We ran LDA on C6GeSi5 [P3m1, no. 156] and found that its unit-cell volume (12 atoms) is 125.4 Å³.